W2Re2CN (P-6m2), gap: HSE06, wavelength: 365, period: 100, width: 30, height: 150 by PBEsol, with independent particles => 365 nm refractive index (RI) of the film 4.08, thin-film extinction coefficient (k) at λ = 365 nm 2.65